First-principles data

| compound | space group | case | functional | remark | result |
|---|---|---|---|---|---|
| ScP3O9 | Cc | - | r2SCAN | - | Pugh ratio (K/G) 1.18; longitudinal wave velocity 6.20 km s⁻¹; transverse sound velocity 3.91 km s⁻¹; average acoustic velocity 4.30 km s⁻¹; Debye characteristic temperature 542 K; amorphous limit of the lattice thermal conductivity 1.4 W/m·K |
| Ni5ZrAs | P4/mmm, No. 123 | - | PBEsol+DMFT | - | largest persistent d-electron local moment in the paramagnet 0.057 μB; instantaneous d-shell moment (maximum over sites) 1.022 μB; quasiparticle mass enhancement factor m*/mb 1.280 |
| UCoO4 | Imma, No. 74 | - | r2SCAN+U | - | electron occupation of the 2p subshell per oxygen atom 4.6; band center ε_2p − E_VBM of occupied O states -3.02 eV |
| NbMoS3 | P21/m | - | r2SCAN | - | ħω_p 2.73 eV; √⟨v_F²⟩ 4.22 ×10⁵ m/s; ρ0λ product 30.1 ×10⁻¹⁶ Ω m²; smallest principal plasma frequency 0.80 eV; maximum plasma frequency 4.37 eV; electrical resistivity times electron mean free path (ρ·λ) for transport along the best axis 12.0 ×10⁻¹⁶ Ω m² |
| Ga2CaP2 | P6_3/mmc, No. 194 | - | r2SCAN | - | nearest-neighbour Ga–P distance 2.43 angstrom; nearest-neighbour Ca–P distance 2.92 angstrom |
| IrBa3O6 | C2/m, No. 12 | - | r2SCAN | - | average electron effective mass 1.70 m₀ |
| Ba2Au2In | P4/mbm | - | r2SCAN | - | CIELAB lightness L* 73; colour parameter a* -1; b* (CIELAB color) 2; chroma (C*ab) 2 |
| ordered TiPtGe0.5Si0.5 | Pm, No. 6 | - | r2SCAN | - | nearest-neighbour Pt–Si distance 2.52 angstrom; nearest-neighbour Ti–Pt distance 2.52 angstrom; nearest-neighbour Pt–Ge distance 2.56 angstrom |
| MoYCa2O6 | C2/m, No. 12 | - | r2SCAN+U | - | electron occupation of the 4d subshell per yttrium atom 1.3; band center ε_4d − E_VBM of occupied Y states -3.94 eV; electron occupation of the 4d subshell per molybdenum atom 3.5; band center ε_4d − E_VBM of occupied Mo states -4.80 eV; electron occupation of the 2p subshell per oxygen atom 5.1; band center ε_2p − E_VBM of occupied O states -3.35 eV |
| SnMgBaTe3 | P2_1/m, No. 11 | - | r2SCAN+rVV10 | - | Pugh ratio (K/G) 1.44; longitudinal wave velocity 2.85 km s⁻¹; transverse sound velocity 1.71 km s⁻¹; average acoustic velocity 1.89 km s⁻¹; Debye characteristic temperature 170 K; amorphous limit of the lattice thermal conductivity 0.32 W/m·K |
| LaCsTe2 | P6_3/mmc, No. 194 | neutral vacancy on the cesium sublattice, 32-atom supercell, elemental reference states | PBEsol+D3(BJ) | doubtful: it includes the strain energy of another functional's geometry | formation energy 3.90 eV |
| rhombohedral lanthanum tungsten nitride | - | - | r2SCAN + spin-orbit coupling | The undoped crystal's own electrons and holes change the coefficient by 10 μV/K or more up to 10¹⁸ per cm³ at 900 K, and the second set's often at heavier doping and lower temperature too. Those values hang on the gap, and on giving electrons and holes the same relaxation time. r2SCAN usually makes a gap too narrow. HSE06 gives these bands a gap of 1.91 eV | intrinsic σ/τ at 900 K 0.0050 ×10¹⁸ per Ω m s |
| AgCoO2(10-10)/CuInS2(101) heterostructure | - | - | r2SCAN+rVV10 with HSE06 band edges | - | valence band offset of AgCoO2 with respect to CuInS2 -1.25 eV; conduction band offset of AgCoO2 with respect to CuInS2 0.357 eV |
| wurtzite GaN | P63mc | B on Ga's site next to In on Ga's site | HSE06 | - | charge-state transition level (+/0) referenced to the VBM 0.12 eV; charge-state transition level (+/0) under the CBM 3.08 eV |
| ZnRuLa2 | P2_1/m, No. 11 | - | r2SCAN | - | calculated band gap 0.00 eV |
| CaFrI3 | P6_3/mmc, No. 194 | - | r2SCAN+rVV10 | - | splitting of the top two valence bands 0.01 eV |
| Zn2Pt2Mn | Cmmm, No. 65 | - | r2SCAN | - | electronic density of states at the Fermi level N(EF) 0.30 per eV per atom |
| UCe2Sr3N6 | C2/m, No. 12 | - | r2SCAN | - | degree of spin polarisation at the Fermi energy 98 % |
| SnAgLaTe3 | P2_1/m, No. 11 | - | r2SCAN+rVV10 | - | elastic stiffness C46 -2.1 GPa |
| Ba3S4Br2 | C2/c | - | r2SCAN+rVV10 | - | electron effective mass me* at 22° to [101] 0.52 m₀; electron mass parallel to the b-axis 1.3 m₀; electron effective mass me* at 10° to [10−1] 12 m₀ |
| A15 triniobium aluminide | Pm-3n, No. 223 | - | r2SCAN | - | 4d-projected local density of states at the Fermi level per eV per niobium atom 1.82; 3p-projected local density of states at the Fermi level per eV per aluminum atom 0.49 |
| SnGeS3 | P2_1/c, No. 14 | - | r2SCAN+rVV10 | - | one-dimensional r.m.s. amplitude of vibration of tin atoms at 298 K 0.146 angstrom; one-dimensional r.m.s. amplitude of vibration of germanium atoms at 298 K 0.108 angstrom; one-dimensional r.m.s. amplitude of vibration of sulfur atoms at 298 K 0.126 angstrom |
| CrIrBa2O6 | Fm-3m, No. 225 | - | r2SCAN | - | calculated E_CBM − E_VBM over the mesh k-points only (may exceed the true Eg, taken as 0 if below 0.1 eV) 0.00 eV |
| SrGa2O4 (strontium gallate) | I-42d, No. 122 | - | r2SCAN | - | G-modulus 40.5 GPa; Young's modulus of elasticity 107 GPa; Poisson ratio 0.33; density ρ 5.16 g/cc; K 102 GPa; universal elastic anisotropy index 0.12 |
| WVTi2N2 | P4mm, No. 99 | lattice fixed to that of Ti2TaWN2 | r2SCAN+SOC | - | electronic DOS in a window of about ±0.2 eV centered on the Fermi energy 0.677 states/eV per atom |
| Y3Mg3Ir2Zn | P-62m | - | r2SCAN | - | reflection dip wavelength λ_dip 740 nm; dip reflectance 59 % |
| InBNP | R3m | at 5 GPa | r2SCAN | without LO-TO splitting | highest phonon wavenumber at q = 0 (without LO–TO splitting) 972 cm-1 |
| Rh5VZr2 | Pbam, No. 55 | - | r2SCAN | - | nearest-neighbour V–Rh distance 2.54 angstrom; nearest-neighbour Zr–Rh distance 2.69 angstrom |
| CaSr7Ba5 | C2/m, No. 12 | - | r2SCAN | - | volume 59.7 A^3/atom |
| LaNaI4 | P2/m, No. 10 | - | r2SCAN+rVV10 | - | volume 41.9 A^3/atom |
| IrMg2CuO6 | P2_1/c, No. 14 | - | r2SCAN+U | - | volume 10.4 A^3/atom |
| ordered HgTe0.8Se0.2 | R3m, No. 160 | - | r2SCAN+rVV10 | - | volume 33.6 A^3/atom |